When SrCaNI (space group P$\bar{3}$m1, trigonal) is calculated with PET-MAD-S 1.6 (machine-learned potential), the lowest optical phonon at the zone centre (negative if imaginary) is 50.54 cm⁻¹, the mean lattice thermal conductivity at 300 K is 2.841 W/(m K), the lattice thermal conductivity across the c axis at 300 K is 3.421 W/(m K), the lattice thermal conductivity along the c axis at 300 K is 1.681 W/(m K) and the mean lattice thermal conductivity at 300 K with a single isotope of each element is 2.845 W/(m K).
When M-EuTaO4 is calculated with DFT-r2SCAN, the elastic constant (C11) is 264 GPa, the elastic constant (C12) is 76.2 GPa, the elastic constant (C13) is 130 GPa, the elastic constant (C22) is 219 GPa, the elastic constant (C23) is 96.4 GPa and the elastic constant (C33) is 271 GPa.
We ran r2SCAN+U on GaCrO3 (space group C2/c) and found that its elastic constant (C44) is 104 GPa, its elastic constant (C55) is 75.7 GPa, its elastic constant (C66) is 62.7 GPa, its elastic constant (C15) is 4.7 GPa, its elastic constant (C25) is 21.6 GPa and its elastic constant (C35) is -7.3 GPa.
When CaY$_{2}$Te$_{3}$ (space group P$\bar{3}$m1, trigonal) is calculated with r2SCAN+rVV10, the reflectance (450 nm) is 14 %, the reflectance (550 nm) is 15 %, the reflectance (633 nm) is 25 % and the reflectance (650 nm) is 29 %.